DFT results

According to r2SCAN, Ti₄Ru₇Sb₆ (space group Im-3m) has an ε_2 at 3 eV excluding the intraband (Drude) term of 19 and an ε_2 at 5 eV excluding the intraband (Drude) term of 8.1. According to r2SCAN+rVV10, La₄SnSb₂ (space group I-42d) has an ε_2 at 3 eV excluding the intraband (Drude) term of 11 and an ε_2 at 5 eV excluding the intraband (Drude) term of 8.9.